cubic VW$_{2}$Mo (F-43m); r²SCAN; V 3d orbital occupancy per atom: 3.9; V 3d-band center vs. E$_{F}$ (occupied states): -1.79 eV; W 5d orbital occupancy per atom: 4.9; W 5d-band center vs. E$_{F}$ (occupied states): -2.70 eV; Mo 4d orbital occupancy per atom: 5.3; Mo 4d-band center vs. E$_{F}$ (occupied states): -2.60 eV
monoclinic PuZrN$_{2}$Te (P2$_{1}$/m); r²SCAN; computed E$_{gap}$ with SO coupling: 0.00 eV
tetragonal Rb$_{5}$PdPoO$_{2}$ (P4/mmm); r2SCAN+rVV10; in-plane electron effective mass m*$_{ab}$: 27 mₑ
orthorhombic Rb$_{3}$IO$_{5}$ (Cmcm), p-type carriers; HSE06+SOC (remark: The holes are so heavy that they may hop rather than move in bands, which the calculation assumes); S (600 K, doping 1e+18 cm⁻³): 818 μV/K; S (600 K, doping 1e+19 cm⁻³): 620 μV/K; S (600 K, doping 1e+20 cm⁻³): 422 μV/K; S (600 K, doping 1e+21 cm⁻³): 223 μV/K
(C2H5N4)(NO3) (Cc); r2SCAN+rVV10; effective mass of holes at 8° to the a-axis: 7.5 mₑ; hole mass along the b-axis: 28 mₑ; effective mass of holes at 8° to the ab-plane normal: 40 mₑ
monoclinic NiAu$_{2}$F$_{8}$ (C2/m); BEEF-vdW; magnetization M: 0.18 μB/atom
Ca2Pb3(AsO4)3Cl (P63/m); r²SCAN; effective mass of electrons: 1.40 mₑ
trigonal Li$_{3}$DySb$_{2}$ (P-3m1), interstitial lithium, optimal growth conditions for forming the defect; r2SCAN with HSE06 band edges; formation energy (charge +1, Fermi level at VBM): 0.62 eV; formation energy (charge 0, Fermi level at VBM): 0.74 eV
tetragonal In$_{2}$GeO$_{2}$ (I4/mmm); BLYP; DOS within ~0.2 eV of E$_{F}$: 0.487 states/eV per atom
Zr8CuNiGa2 (P422); r²SCAN; unit-cell parameter a: 6.665 angstrom; c-axis length: 5.289 angstrom; density: 7.007 g/cc; mean NN distance: 2.745 angstrom
WMnSr2O6 (No. 14); r2SCAN+U; Mn quadrupolar coupling constant C$_{Q}$ (absolute value): 3.70 MHz; highest zero-field quadrupole resonance frequency of the Mn nuclei: 1.09 MHz; V$_{zz}$(W): 1.74 ×10²¹ V/m²; asymmetry parameter η of the W EFG tensor: 0.60
tetragonal Mn$_{4}$OsIr$_{2}$Ga (I-4m2); r²SCAN; density: 12.93 g/cc; decomposition energy (negative if stable): 118 meV atom⁻¹; cohesive energy (E$_{coh}$): 5.01 eV/atom; electronic DOS g(E$_{F}$): 0.55 per eV per atom
tetragonal Fe$_{3}$Co$_{4}$Pt (P4/mmm); r²SCAN; spectral extent of optical hyperbolicity: 0.00 eV; mean imaginary part of the interband dielectric function from 800 to 2500 nm: 34
tetragonal Ti$_{2}$Sn (I4/mmm); r²SCAN; magnitude of m$_{s}$(Ti) with SOC: 0.58 μ_B
tetragonal AlCrRhO$_{6}$ (P4$_{2}$nm); GW (G₀W₀@HSE06); energy separation between the spin-up and spin-down valence band maxima: 0.70 eV; energy separation between the spin-up and spin-down conduction band minima: 2.20 eV; quasiparticle renormalization factor Z at the VBM: 0.68; Z factor at the conduction band edge: 0.70
amorphous Si89B11 oxynitride with 62% N; r2SCAN+rVV10 (remark: a learned potential made the glass); harmonic vibrational heat capacity per unit mass at 500 K: 0.982 J/g·K; harmonic vibrational heat capacity per unit mass at 600 K: 1.06 J/g·K